r²SCAN gives Ag8As (I4/mmm, tetragonal) a unit-cell volume (18 atoms) of 314.3 Å³ and a volume per atom of 17.46 Å³. GGA-PBEsol predicts that CuScY2 (P4mm, tetragonal) has a unit-cell volume of 94.78 Å³ and a number of atoms in the cell of 4. r²SCAN+rVV10 gives InSbS3 (Pnma) a cell volume of 473.4 Å³ and a number of atoms in the cell of 20. RPBE predicts that Ge4TeS3 (Pm-3m, cubic) has a unit cell volume of 181.9 Å³ and a number of formula units Z of 1. GGA-PBEsol predicts that CuCo2Ta3 (P-3m1, trigonal) has a volume of the conventional unit cell (Z = 1) of 84.15 Å³. r²SCAN predicts that HfFe6Al6 (Immm) has a conventional cell volume of 353.6 Å³ and a number of atoms in the cell of 26. r²SCAN+rVV10 predicts that Ba2TeSe5 (Cm, monoclinic) has a unit cell volume of 492.8 Å³, a number of atoms in the cell of 16 and a volume per atom of 30.80 Å³. GGA-PBEsol predicts that eta-AuSn4 (Ccce) has a unit cell volume (Z = 4) of 496.8 Å³ and a volume per atom of 24.84 Å³. HSE06 gives Pt4ScEu3 (P4/mmm, tetragonal) a cell volume V of 176.7 Å³ and a number of formula units Z of 1. GGA-PBEsol gives CdMgSe2 (I-42d, tetragonal) a unit cell volume of 433.5 Å³ and a number of formula units Z of 4. HSE06 gives AgAu2TeSe3Cl (Cm) a unit cell volume of 462.5 Å³, a number of formula units Z of 2 and a volume per atom of 28.91 Å³. r²SCAN gives AgMgAs (P4/nmm, tetragonal) a cell volume of 113.8 Å³, a number of atoms in the cell of 6 and a volume per atom of 18.97 Å³. r²SCAN gives Pt2LaMg2 (I4/mmm, tetragonal) a cell volume V of 211.4 Å³ and a number of formula units Z of 2. r²SCAN predicts that stannite CdCu2SiTe4 has a cell volume of 448.0 Å³ and a number of formula units Z of 2. GGA-PBEsol gives Rh5ZrSc4 (P4/mmm, tetragonal) a unit cell volume of 164.0 Å³ and a number of atoms in the cell of 10. r²SCAN predicts that Zn3PtPdIrCoCr (P4mm, tetragonal) has a unit cell volume of 108.5 Å³ and a number of atoms in the cell of 8. GGA-PBEsol predicts that Ta2Hf3N5 (C2/m, monoclinic) has a unit cell volume (20 atoms) of 219.4 Å³. PET-OMAD-S (machine-learned potential) gives LiPd2Pb (Fm-3m) a cell volume V of 260.7 Å³ and a number of atoms in the cell of 16. r²SCAN gives Zn4Pd3MgSr2 (P-4m2, tetragonal) a unit cell volume of 204.0 Å³, a number of formula units Z of 1 and a volume per atom of 20.40 Å³. r²SCAN predicts that MoTi3Si4 (Pmmm, orthorhombic) has a cell volume of 115.2 Å³ and a number of formula units Z of 1. r²SCAN predicts that In3ZnAg6 (P21/m, monoclinic) has a conventional cell volume (20 atoms) of 371.6 Å³. BLYP gives Au2Na2SeS5 (C2, monoclinic) a cell volume of 538.6 Å³ and a number of atoms in the cell of 20. r²SCAN predicts that ScPtBe (Cmcm) has a unit cell volume of 185.0 Å³, a number of formula units Z of 4 and a volume per atom of 15.42 Å³. r²SCAN predicts that TaPd10Cu4 (C2/m) has a conventional cell volume (Z = 2) of 427.8 Å³ and a volume per atom of 14.26 Å³. HSE06 predicts that MgCdCu3Ga (P63mc) has a unit cell volume (Z = 2) of 180.6 Å³. PET-OMat-S (machine-learned potential) predicts that Ga2AlPN2 (I-4m2) has a unit-cell volume (12 atoms) of 167.2 Å³. PET-OMat-S (machine-learned potential) gives NiTi2 (I4/mmm, tetragonal) a cell volume (6 atoms) of 87.80 Å³. BEEF-vdW predicts that Rh2Sn3Pb (Fmm2) has a unit cell volume of 512.8 Å³ and a number of atoms in the cell of 24. GGA-PBEsol gives monazite-type BiPO4 a unit-cell volume of 295.2 Å³ and a number of formula units Z of 4. GGA-PBE predicts that AlTa (P-6m2, hexagonal) has a cell volume (2 atoms) of 34.58 Å³ and a volume per atom of 17.29 Å³. PET-OMat-S (machine-learned potential) predicts that Ca4RbP2As (P4/mmm, tetragonal) has a unit-cell volume (8 atoms) of 274.0 Å³. r²SCAN predicts that In2Pd15La2 (R-3m, rhombohedral) has a unit-cell volume (hexagonal axes, Z = 3) of 1008 Å³.